compound  symmetry  case  theory  remark  result
yttrium molybdenum selenide YMoSe3  P-1, No. 2  -  r2SCAN+rVV10  -  density 5.70 g/cm³; energy above competing phases 111 meV/atom; cohesive energy 5.01 eV/atom; states at Fermi level 0.11 per eV per atom
Ni4GaAl3 intermetallic  P4/mmm, No. 123  -  r²SCAN  -  field gradient Vzz (Ga) -1.21 ×10²¹ V/m²; field gradient's asymmetry (Ga) 0.00; quadrupole coupling size (Ga) 4.99 MHz; highest NQR line (Ga) 2.49 MHz
C2H12FeN10O6  P-1, No. 2  -  r2SCAN+SOC  -  magnetic anisotropy constant 0.19 MJ/m³; magnetic anisotropy energy 0.33 meV per magnetic atom; spin magnetisation 0.17 T
LiClO4·H2O  C2/c  -  r²SCAN  -  rms displacement at 298 K (Li, a) 0.156 Å; rms displacement at 298 K (Li, b) 0.160 Å; rms displacement at 298 K (Li, c) 0.157 Å; rms displacement at 298 K (H, a) 0.214 Å; rms displacement at 298 K (H, b) 0.222 Å; rms displacement at 298 K (H, c) 0.211 Å
Ba2Ag2ZnO2Se2  Cmce  electrons  HSE06+SOC  -  highest power factor over relaxation time (300 K) 2.0 ×10¹⁰ W/(m K² s); highest power factor over relaxation time (600 K) 5.5 ×10¹⁰ W/(m K² s); highest power factor over relaxation time (900 K) 9.6 ×10¹⁰ W/(m K² s)
SnGe3Te4  Pmmm, No. 47  at 1 GPa  r²SCAN  -  volume 27.5 Å³ per atom
chromium tantalum selenide CrTaSe4  P2/m, No. 10  -  r2SCAN+rVV10  -  states at the Fermi level per eV per atom of its element (Cr 3d) 0.051; states at the Fermi level per eV per atom of its element (Ta 5d) 0.30; states at the Fermi level per eV per atom of its element (Se 4p) 0.11
C12H9BrClN3O3  Cc, No. 9  -  r2SCAN+rVV10 shifted to the HSE06 gap  -  refractive index at long wavelengths 1.85; electronic permittivity 3.42; refractive index at 589 nm 1.93; birefringence at long wavelengths 0.305; birefringence at 589 nm 0.390; Abbe number 13
Mn2N  P63/mmc  +2.4% biaxial strain in the (0001) plane  r²SCAN  -  density of states within about 0.2 eV of the Fermi level 0.780 states/eV per atom; energy relative to the unstrained cell 19.05 meV/atom; mean in-plane stress, positive in tension 14.44 GPa
NiCdMg3Ca2S7  P1, No. 1  -  r²SCAN  -  largest atomic moment 1.50 μB; magnetisation 0.00 T; lead of parallel spins over the best other order -2 meV per magnetic atom
NbCo4Ti5 intermetallic  P4/mmm, No. 123  -  MS-PBEl  -  density of states within about 0.2 eV of the Fermi level 0.686 states/eV per atom; spin polarisation near the Fermi level 28.88 %; largest spin moment on one atom 1.296 μB
indium gallium phosphide InGa7P8  R3m, No. 160  N substituting for P (site 8 of 8), 1 in 24  HSE06  -  computed widest gap near the Fermi level 0.988 eV; computed gap between filled and empty levels 0.988 eV
calcium copper ruthenium germanide CaCuRuGe2  I-4m2, No. 119  -  r²SCAN  -  density of states within about 0.2 eV of the Fermi level 0.548 states/eV per atom
EuPd intermetallic  Cmcm, No. 63  -  r²SCAN  -  energy of formation -0.71 eV per atom
lanthanum zinc indium sulfide LaZnInS3  Pnma, No. 62  -  r²SCAN  -  vibrational free energy (50 K) 27 meV/atom; vibrational free energy (100 K) 21 meV/atom; vibrational free energy (200 K) -2 meV/atom; vibrational free energy (298 K) -36 meV/atom; vibrational free energy (600 K) -185 meV/atom; vibrational free energy (1000 K) -442 meV/atom
Sr3SnBi4 intermetallic  Pmn2_1, No. 31  -  r2SCAN+rVV10  -  states at the Fermi level per eV per atom of its element (Sr 4d) 0.27; states at the Fermi level per eV per atom of its element (Sn 5s) 0.041; states at the Fermi level per eV per atom of its element (Sn 5p) 0.62; states at the Fermi level per eV per atom of its element (Bi 6s) 0.024; states at the Fermi level per eV per atom of its element (Bi 6p) 0.62
strontium titanium fluoride SrTiF6  R-3, No. 148  -  r²SCAN  -  bulk modulus 3 GPa
DyIr3B2  P6/mmm  -  r²SCAN  -  shear modulus 135 GPa; Young's modulus 347 GPa; Poisson ratio 0.28; density 15.8 g/cm³; hydrostatic bulk modulus 266 GPa; universal anisotropy index 0.43
KBaInSb2  C2/m  -  r2SCAN+rVV10  -  mean Bader basin volume (K) 25.6 Å³; mean Bader basin volume (Ba) 32.9 Å³; mean Bader basin volume (In) 28.6 Å³; mean Bader basin volume (Sb) 55.0 Å³
LaB2C2  P4/mbm, No. 127  -  r²SCAN  -  resistivity at 300 K of a square wire 8 nm wide in r2SCAN, with any correction for spin-orbit coupling 29.2 μΩ cm; Drude lifetime of the electrons at 300 K in r2SCAN, with any correction for spin-orbit coupling 15.4 fs; phonon-limited resistivity at 77 K by Ziman's formula in r2SCAN, with any correction for spin-orbit coupling 1.21 μΩ cm; plasma energy in r2SCAN, with any correction for spin-orbit coupling 4.70 eV; rise of the phonon-limited resistivity with temperature at 300 K in r2SCAN, with any correction for spin-orbit coupling 0.481 % per K; ratio of the highest to the lowest resistivity by direction in r2SCAN, with any correction for spin-orbit coupling 2.14
cesium tin fluoride CsSnF3  Pnma, No. 62  -  r²SCAN  without LO-TO splitting  top optical phonon 485 cm⁻¹
Nb3Mo2Ir intermetallic  Cmmm, No. 65  -  r²SCAN  -  reflectance (450 nm) 58 %; reflectance (550 nm) 66 %; reflectance (633 nm) 69 %; reflectance (650 nm) 69 %
Te3Se4  C2/m, No. 12  -  r2SCAN+SOC  The undoped crystal's own electrons and holes change the coefficient by 10 μV/K or more up to 10²¹ per cm³ at 300 K, up to 10²¹ at 600 K and up to 10²¹ at 900 K, and the second set's often at heavier doping and lower temperature too. Those values, of which some even have their sign reversed, hang on the overlap, and on giving electrons and holes the same relaxation time. r2SCAN can close a real gap. HSE06 gives these bands no gap  undoped conductivity over relaxation time (third, 300 K) 40 ×10¹⁸ per Ω m s; undoped conductivity over relaxation time (third, 600 K) 39 ×10¹⁸ per Ω m s; undoped conductivity over relaxation time (third, 900 K) 37 ×10¹⁸ per Ω m s
RbSrVBr6  P-31c  -  r2SCAN+U+rVV10  -  computed least direct gap 1.57 eV